DFT results

compound, symmetry, observed, theory, result
La3IrIn3Ge2, P-62m, -, r2SCAN meta-GGA, energy above hull 0.0 meV/atom; cohesive energy 4.60 eV/atom; states at Fermi level 0.26 per eV per atom; unenhanced Sommerfeld coefficient 5.40 mJ/(mol K²); density 8.24 g/cm³; formation energy with spin-orbit coupling -0.842 eV/atom
Li3PuTi2S6, C2/m, -, r2SCAN meta-GGA, energy above hull 40 meV/atom; cohesive energy 4.61 eV/atom; states at Fermi level 0.21 per eV per atom; unenhanced Sommerfeld coefficient 6.0 mJ/(mol K²); density 4.25 g/cm³; formation energy with spin-orbit coupling -1.692 eV/atom
Ni3Cu2Zn3, Immm, -, r2SCAN meta-GGA, energy above hull 32 meV/atom; cohesive energy 3.43 eV/atom; states at Fermi level 0.32 per eV per atom; unenhanced Sommerfeld coefficient 6.08 mJ/(mol K²); density 8.97 g/cm³
La4GeAsN, Cmcm, -, r2SCAN+rVV10, energy above hull 107 meV/atom; cohesive energy 5.33 eV/atom; states at Fermi level 0.53 per eV per atom; unenhanced Sommerfeld coefficient 8.82 mJ/(mol K²); density 6.30 g/cm³
Ca2Pd5SnGe2, P4/mbm, -, r2SCAN meta-GGA, energy above hull 80 meV/atom; cohesive energy 4.23 eV/atom; states at Fermi level 0.42 per eV per atom; unenhanced Sommerfeld coefficient 9.8 mJ/(mol K²); density 7.89 g/cm³; formation energy with spin-orbit coupling -0.658 eV/atom
Sr2Pd3, Immm, -, r2SCAN meta-GGA, energy above hull 20 meV/atom; cohesive energy 3.80 eV/atom; states at Fermi level 0.32 per eV per atom; unenhanced Sommerfeld coefficient 3.75 mJ/(mol K²); density 7.04 g/cm³
Mn5Pd6Sn, P2/m, -, r2SCAN meta-GGA, energy above hull 34 meV/atom; cohesive energy 4.17 eV/atom; states at Fermi level 0.34 per eV per atom; unenhanced Sommerfeld coefficient 9.6 mJ/(mol K²); density 9.31 g/cm³; formation energy with spin-orbit coupling -0.501 eV/atom
SrPt3Cu2, P6/mmm, -, r2SCAN meta-GGA, energy above hull 0.0 meV/atom; cohesive energy 5.02 eV/atom; states at Fermi level 0.45 per eV per atom; unenhanced Sommerfeld coefficient 6.42 mJ/(mol K²); density 12.72 g/cm³; formation energy with spin-orbit coupling -0.565 eV/atom
MgTiCu4, P4/mmm, -, r2SCAN meta-GGA, energy above hull 72 meV/atom; cohesive energy 3.72 eV/atom; states at Fermi level 0.44 per eV per atom; unenhanced Sommerfeld coefficient 6.18 mJ/(mol K²); density 6.68 g/cm³
Ce2Th3PuP6, C2/m, -, r2SCAN meta-GGA, energy above hull 13 meV/atom; cohesive energy 5.84 eV/atom; states at Fermi level 0.75 per eV per atom; unenhanced Sommerfeld coefficient 21.2 mJ/(mol K²); density 7.66 g/cm³; formation energy with spin-orbit coupling -1.727 eV/atom
Ca6Ag3Si5, Cm, -, r2SCAN meta-GGA, energy above hull 3 meV/atom; cohesive energy 3.68 eV/atom; states at Fermi level 0.38 per eV per atom; unenhanced Sommerfeld coefficient 12.6 mJ/(mol K²); density 3.63 g/cm³
YSc3Ga4, P4/mmm, -, r2SCAN meta-GGA, energy above hull 89 meV/atom; cohesive energy 4.06 eV/atom; states at Fermi level 0.42 per eV per atom; unenhanced Sommerfeld coefficient 7.84 mJ/(mol K²); density 5.31 g/cm³
Sr2Rh4GeBi3, P-4m2, -, r2SCAN meta-GGA, energy above hull 96 meV/atom; cohesive energy 4.10 eV/atom; states at Fermi level 0.58 per eV per atom; unenhanced Sommerfeld coefficient 13.7 mJ/(mol K²); density 9.39 g/cm³; formation energy with spin-orbit coupling -0.457 eV/atom
VMo2Te6, C2/m, -, r2SCAN+rVV10, energy above hull 81 meV/atom; cohesive energy 3.86 eV/atom; states at Fermi level 0.37 per eV per atom; unenhanced Sommerfeld coefficient 7.74 mJ/(mol K²); density 7.10 g/cm³; formation energy with spin-orbit coupling -0.303 eV/atom
MgPtAl, Pnma, -, r2SCAN meta-GGA, energy above hull 0.0 meV/atom; cohesive energy 4.58 eV/atom; states at Fermi level 0.33 per eV per atom; unenhanced Sommerfeld coefficient 2.31 mJ/(mol K²); density 8.12 g/cm³; formation energy with spin-orbit coupling -0.900 eV/atom
NaPdNpSe3, P2_1/m, -, r2SCAN+rVV10, energy above hull 96 meV/atom; cohesive energy 4.29 eV/atom; states at Fermi level 0.26 per eV per atom; unenhanced Sommerfeld coefficient 3.72 mJ/(mol K²); density 6.69 g/cm³; formation energy with spin-orbit coupling -1.189 eV/atom
RhCuGa4, I4_1/amd, -, r2SCAN meta-GGA, energy above hull 40 meV/atom; cohesive energy 3.75 eV/atom; states at Fermi level 0.39 per eV per atom; unenhanced Sommerfeld coefficient 5.52 mJ/(mol K²); density 7.58 g/cm³
Ce3B2N4, Immm, "density = 6.86 g/cm³ (orthorhombic, single crystal, calculated from X-ray cell)", r2SCAN meta-GGA, energy above hull 0.0 meV/atom; states at Fermi level 0.63 per eV per atom; unenhanced Sommerfeld coefficient 13.41 mJ/(mol K²); density 7.10 g/cm³
Mn4Al11, P-1, -, r2SCAN meta-GGA, energy above hull 9 meV/atom; cohesive energy 3.72 eV/atom; states at Fermi level 0.30 per eV per atom; unenhanced Sommerfeld coefficient 10.6 mJ/(mol K²); density 4.02 g/cm³
V6FePt, Pm-3, -, r2SCAN meta-GGA, energy above hull 15 meV/atom; cohesive energy 5.09 eV/atom; states at Fermi level 0.65 per eV per atom; unenhanced Sommerfeld coefficient 12.24 mJ/(mol K²); density 8.78 g/cm³; formation energy with spin-orbit coupling -0.303 eV/atom
Sc3ZrSb2, P-4m2, -, r2SCAN meta-GGA, energy above hull 14 meV/atom; cohesive energy 4.67 eV/atom; states at Fermi level 0.70 per eV per atom; unenhanced Sommerfeld coefficient 9.84 mJ/(mol K²); density 5.59 g/cm³; formation energy with spin-orbit coupling -0.856 eV/atom
TiGe2, Cmcm, "TiGe2 (TiSi2 type, Fddd): density = 6.69 g/cm³ (X-ray)", r2SCAN meta-GGA, energy above hull 39 meV/atom; cohesive energy 4.55 eV/atom; states at Fermi level 0.26 per eV per atom; unenhanced Sommerfeld coefficient 1.86 mJ/(mol K²); density 6.65 g/cm³
CaAu3Sn, P4/nmm, -, r2SCAN meta-GGA, energy above hull 80 meV/atom; cohesive energy 3.58 eV/atom; states at Fermi level 0.43 per eV per atom; unenhanced Sommerfeld coefficient 5.00 mJ/(mol K²); density 10.91 g/cm³; formation energy with spin-orbit coupling -0.456 eV/atom
AuNbS2, P6_3/mmc, -, r2SCAN meta-GGA, energy above hull 0.0 meV/atom; cohesive energy 4.90 eV/atom; states at Fermi level 0.04 per eV per atom; unenhanced Sommerfeld coefficient 0.40 mJ/(mol K²); density 7.82 g/cm³; formation energy with spin-orbit coupling -0.946 eV/atom
CaNi2Al, P63/mmc, -, r2SCAN meta-GGA, energy above hull 41 meV/atom; cohesive energy 4.10 eV/atom; states at Fermi level 0.58 per eV per atom; unenhanced Sommerfeld coefficient 5.48 mJ/(mol K²); density 4.25 g/cm³
MnRuSb6, C2/m, -, r2SCAN+rVV10, energy above hull 15 meV/atom; cohesive energy 3.52 eV/atom; states at Fermi level 0.03 per eV per atom; unenhanced Sommerfeld coefficient 0.64 mJ/(mol K²); density 7.16 g/cm³; formation energy with spin-orbit coupling -0.153 eV/atom
ScPdPtZn, F-43m, -, r2SCAN meta-GGA, energy above hull 30 meV/atom; cohesive energy 4.75 eV/atom; states at Fermi level 0.49 per eV per atom; unenhanced Sommerfeld coefficient 4.64 mJ/(mol K²); density 10.84 g/cm³; formation energy with spin-orbit coupling -0.910 eV/atom
BaMg3Zn, P21/m, -, r2SCAN meta-GGA, energy above hull 62 meV/atom; cohesive energy 1.79 eV/atom; states at Fermi level 0.60 per eV per atom; unenhanced Sommerfeld coefficient 7.00 mJ/(mol K²); density 3.24 g/cm³
La3SnSi, Cmmm, -, r2SCAN meta-GGA, energy above hull 57 meV/atom; cohesive energy 4.70 eV/atom; states at Fermi level 0.69 per eV per atom; unenhanced Sommerfeld coefficient 8.15 mJ/(mol K²); density 5.99 g/cm³; formation energy with spin-orbit coupling -0.758 eV/atom
NiPd14Te, Amm2, -, r2SCAN meta-GGA, energy above hull 49 meV/atom; cohesive energy 4.05 eV/atom; states at Fermi level 1.20 per eV per atom; unenhanced Sommerfeld coefficient 45.3 mJ/(mol K²); density 11.51 g/cm³; formation energy with spin-orbit coupling -0.032 eV/atom
WNi6Pd, P4/mmm, -, r2SCAN meta-GGA, energy above hull 45 meV/atom; cohesive energy 5.00 eV/atom; states at Fermi level 0.50 per eV per atom; unenhanced Sommerfeld coefficient 9.44 mJ/(mol K²); density 11.46 g/cm³; formation energy with spin-orbit coupling -0.002 eV/atom
Sr3In2, C2/c, -, r2SCAN meta-GGA, energy above hull 0.0 meV/atom; cohesive energy 2.52 eV/atom; states at Fermi level 0.67 per eV per atom; unenhanced Sommerfeld coefficient 7.90 mJ/(mol K²); density 4.42 g/cm³